Calculated properties

* Zn2In2O5 in R3m: DFT-r2SCAN m_h (∥ ab) 2.3 m₀, m_h* (∥ c) 17 m₀
* Na2PtBr6 in R-3: r2SCAN+rVV10 m_h (∥ ab) 5.1 m₀, m_h* (∥ c) 5.9 m₀
* La3BiS6 in Cmc21, No. 36: r2SCAN+rVV10 m_h* (∥ c) 2.3 m₀, b-axis hole mass m_h,b 3.4 m₀, m_h* (∥ a) 5.4 m₀
* Sr2Ti6O11N2 in Cm, No. 8: DFT-r2SCAN b-axis hole mass m_h,b 4.9 m₀, hole effective mass at 20° from [101] 28 m₀